Calculated properties

Formula; Space group; Case; Functional; Result
TaFeIrAl; F4̄3m; -; r²SCAN; "plasma energy ħω_p 2.73 eV; square root of the mean-square Fermi velocity 3.82 ×10⁵ m/s; ρ0 × λ 26.7 ×10⁻¹⁶ Ω m²"
Mg₆Ir₅In; Cmmm; -; r²SCAN; "interband contribution to ε2 at 3 eV 8.4; interband contribution to ε2 at 5 eV 6.3"
YScAl; Cmcm; -; r²SCAN; K0 63 GPa
Ga₂SnGe₅; P4̄2m; spin-orbit: if heavy; Eliashberg theory (on r2SCAN's linear response, with PBEsol's spin-orbit correction); "coherence length ξ of the defect-free superconductor from r2SCAN, with any correction for spin-orbit interaction 299 nm; relative spread of the superconducting gap over the Fermi surface (r2SCAN, with any SOC correction) 9 %; product λ⟨ω²⟩ of EPC constant and mean square phonon frequency in r2SCAN, with any SOC correction 184 meV²"
K2ScCrSe4; P2/m; -; r2SCAN+rVV10; calculated Eg^dir 1.40 eV
HfB₂(0001) on Al(111); -; -; r2SCAN+rVV10; "interface separation energy 3.63 J/m^2; shortest nearest-neighbor distance across the interface 2.72 Å; Φ(film) − Φ(substrate) 0.73 eV"
GdPt₂InSi; P4/nmm; -; r²SCAN; magnitude of the spin contribution to the gadolinium magnetic moment in the presence of SOC 7.07 μB
LiTl₄F₅; I4/m; -; GGA-PBEsol; "lowest zone-center optical phonon frequency (negative if imaginary) 39.68 cm⁻¹; relative permittivity εr (electronic contribution, averaged over directions) 4.673; polarization-averaged long-wavelength refractive index 2.162"